Formula, Symmetry, System, Functional, Remark, Result
In₂USnTe₄, "P2/m, no. 10", -, r2SCAN+rVV10, -, mean Bader atomic volume of indium 27.6 Å^3; mean Bader atomic volume of uranium 24.0 Å^3; mean Bader atomic volume of tin 26.2 Å^3; mean Bader atomic volume of tellurium 40.0 Å^3
InAl₃P₄, "P4̄3m, no. 215", -, DFT (r2SCAN), signs depend on the cell's orientation, r41 Pockels coefficient -1.21 pm/V
Nb₂V₄W₅, "P1̄, no. 2", -, DFT (r2SCAN), -, "Re(ε) at 633 nm -2.1; optical dielectric constant (imaginary part, 633 nm) 25"
Sc₂ZnIn₃, "Fmmm, no. 69", -, DFT (r2SCAN), "metallic, and in good metals electrons carry most of the heat", "Pugh's ductility index (B/G) 1.66; longitudinal sound velocity vL 4.57 km/s; transverse acoustic velocity 2.64 km/s; average sound velocity 2.93 km/s; TD 315 K; κL,min 0.71 W m⁻¹ K⁻¹"
NbNiAl, I4mm, -, DFT (r2SCAN), -, per-atom electron population of the occupied Nb(4d) states 4.4; EF-referenced center of mass of the occupied Nb 4d partial DOS -2.17 eV; per-atom electron population of the occupied Ni(3d) states 8.9; EF-referenced center of mass of the occupied Ni 3d partial DOS -2.24 eV; per-atom electron population of the occupied Al(3p) states 2.3; EF-referenced center of mass of the occupied Al 3p partial DOS -3.73 eV
NaBe₂AsH₂, "P2₁/m, no. 11", -, DFT (r2SCAN), -, E_form -0.33 eV atom⁻¹
Mn₃GaC, "Pm3̄m, no. 221", -, DFT (r2SCAN), -, elastic stiffness C11 255 GPa; elastic stiffness C12 44.5 GPa; elastic stiffness C44 51.8 GPa
In₃Al₂P₅, "I4̄m2, no. 119", -, PET-OMat-S (machine-learned potential), -, volume per atom 24.0 Å3/atom
PdCoO₂ delafossite, -, "Co_Pd⁰ center, 28-atom cell, μi = μi(pure element)", DFT-PBEsol, doubtful, E_form 0.51 eV
ScPd₅, "Cmmm, no. 65", -, DFT (r2SCAN), -, modulus of rigidity 59.7 GPa; modulus of elasticity 160 GPa; Poisson's ratio ν 0.34; density 10.4 g/cm3; K 167 GPa; universal anisotropic index 1.2
CsCo2As2, I4/mmm, "double counting: fixed, bands: pbesol, kelvin: 600, wavelength: 5000", "PBEsol+DMFT at 600 K with no U on the anions and a fixed double counting, paramagnetic, from the conductivity under 0.5 eV", -, plasma energy from the DMFT conductivity integrated up to 0.5 eV 3.02 eV
arsenic(0001)/InGaO₃(0001) junction, -, -, r2SCAN+rVV10, this method failed a lab check: work of separation, ideal work of separation 0.37 J m-2
C₁₁H₉NO₄, "P2₁, no. 4", -, r2SCAN+rVV10, -, E_form -0.35 eV atom⁻¹
Sb2S3, C2/m, at 300 K, r2SCAN+rVV10, -, median group velocity vg of the heat carriers in the direction of maximum thermal conductivity 1.9 km/s; median lifetime of heat-carrying phonons along the direction of highest thermal conductivity 6.0 ps
Co3Ni, P-6m2, -, DFT-PBEsol, -, lattice parameter a 2.461 Å; lattice parameter c 7.969 Å; density 9.357 g/cm3; mean nearest-neighbour distance 2.444 Å; shortest Ni–neighbor distance in the first coordination shell 2.452 Å; distance from Ni to its farthest first-shell neighbor 2.461 Å
In7As6Sb, P1, "Te substituting for As (site 5 of 6), 1 in 12", hybrid DFT (HSE06), -, computed E_LUMO − E_HOMO 0.000 eV